DFT results

1. ZnAg2F6 (space group P21/c, #14): r2SCAN E_f -1.68 eV/atom
2. ThCN (space group C2/m, #12): r2SCAN stiffness coefficient c46 4.5 GPa